Calculated properties

## monoclinic Br2 Cd1 O2 Pb1 Sr1 (No. 8)
r2SCAN results
vibrational free energy at 50 K: 31 meV/atom
vibrational free energy at 100 K: 25 meV/atom
vibrational free energy at 200 K: 1 meV/atom
vibrational free energy at 298 K: -34 meV/atom
vibrational free energy at 600 K: -182 meV/atom
vibrational free energy at 1000 K: -437 meV/atom

## FeV2O4 (I41/a)
r2SCAN+U results
vibrational free energy at 50 K: 68 meV/atom
vibrational free energy at 100 K: 67 meV/atom
vibrational free energy at 200 K: 59 meV/atom
vibrational free energy at 298 K: 45 meV/atom
vibrational free energy at 600 K: -35 meV/atom
vibrational free energy at 1000 K: -197 meV/atom